formula & space group & method & result \\
\hline
BaNiSn3 & I4mm & PET-OMat-S (machine-learned potential) & softest optical mode frequency at q = 0 (negative if unstable) 71.88 cm⁻¹ \\
Pb3CGe2 & I-4m2 & HSE & softest optical mode frequency at q = 0 (negative if unstable) 30.12 cm⁻¹ \\
CaZn2WO6 & R3 & MACE-MPA-0+D3(BJ) (machine-learned potential) & softest optical mode frequency at q = 0 (negative if unstable) 69.90 cm⁻¹ \\
Ni6BSn2 & Fm-3m & GGA-PBEsol & softest optical mode frequency at q = 0 (negative if unstable) 96.67 cm⁻¹; λ_ep 0.275; average distance an electron travels between collisions at 300 K 5.846 nm \\